Calculated properties

CsKMg2As2 (P4mm) by r²SCAN+rVV10 => energy of formation -0.84 eV per atom
HfTe4 (Cccm) by r²SCAN+rVV10 => energy of formation -0.50 eV per atom
YZrTe (P4/nmm) by AM05 (remark: doubtful: it includes the strain energy of another functional's geometry) => energy of formation -0.91 eV per atom
Mn2TiTe4 (Cmmm) by r2SCAN => energy of formation -0.62 eV per atom
CaHf2N3 (C2/m) by r2SCAN => energy of formation -1.84 eV per atom
Ba3Si4Te (I4/mcm) by r2SCAN => energy of formation -0.82 eV per atom
Mn2SiO4 (Fddd) by r²SCAN+U+rVV10 => energy of formation -2.50 eV per atom [observed: Mn2SiO4 (Pnma): formation enthalpy -2.5622 eV/atom (298 K)]
Er2Ti2O7 (Fd-3m) by r2SCAN => energy of formation -3.68 eV per atom
KNaO (Cmce) by HSE06 => energy of formation -1.00 eV per atom
Mn5Rh (Amm2) by r2SCAN => energy of formation -0.18 eV per atom
Ni6B5 (Cmcm) by r2SCAN => energy of formation -0.23 eV per atom
LiTi2N (P6_3/mmc) by r2SCAN => energy of formation -0.88 eV per atom